DFT results

In3Ga2AsBi4 (Imm2)
functional: PET-MAD-S 1.6 (machine-learned potential)
remark: metallic, and in good metals electrons carry most of the heat; the lattice part leaves out scattering by electrons, so may be too high
lowest zone-center optical phonon frequency (negative if imaginary): 30.70 cm⁻¹
directionally averaged lattice thermal conductivity κL at room temperature: 6.029 W/(m·K)
orientation-averaged phonon thermal conductivity at room temperature for isotopically pure material: 6.041 W/(m·K)

Hf2RuN3 (Immm), fixed Hf2NbN3 cell
functional: PET-MAD-S 1.6 (machine-learned potential)
lowest zone-center optical phonon frequency (negative if imaginary): -196.1 cm⁻¹

PdNiIn2 (P3m1)
functional: PET-OMat-S (machine-learned potential)
lowest zone-center optical phonon frequency (negative if imaginary): 48.93 cm⁻¹

Al2BNP2 (Cm)
functional: DFT (r2SCAN)
lowest zone-center optical phonon frequency (negative if imaginary): 190.7 cm⁻¹

Hf4Mo (R-3m)
functional: MACE-MPA-0 (machine-learned potential)
lowest zone-center optical phonon frequency (negative if imaginary): 73.01 cm⁻¹

ScAgSe2 (R3m), uniaxial strain ∥ [0001]: -1.5%
functional: DFT (PBEsol)
lowest zone-center optical phonon frequency (negative if imaginary): 56.24 cm⁻¹
average electronic part of the relative permittivity: 10.44
zero-frequency electronic refractive index (directional average): 3.231

AgInTe2O8 (C2/m)
functional: hybrid DFT (HSE06)
lowest zone-center optical phonon frequency (negative if imaginary): 35.24 cm⁻¹

Al4Se3S3 (Cm), -1% uniaxial strain along [001]
functional: rVV10
lowest zone-center optical phonon frequency (negative if imaginary): 51.18 cm⁻¹

Cs5AgCl4 (I4/mmm), uniaxial strain ∥ [001]: +0.8%
functional: DFT (r2SCAN)
lowest zone-center optical phonon frequency (negative if imaginary): 15.37 cm⁻¹

CdMg2Cu2 (I4/mmm)
functional: hybrid DFT (HSE06)
lowest zone-center optical phonon frequency (negative if imaginary): 50.88 cm⁻¹

TiTaW4 (Cmmm)
functional: DFT (r2SCAN)
lowest zone-center optical phonon frequency (negative if imaginary): 144.7 cm⁻¹

barium indium oxide (Ima2), uniaxial strain ∥ [100]: -1.2%
functional: DFT (PBEsol)
lowest zone-center optical phonon frequency (negative if imaginary): 78.20 cm⁻¹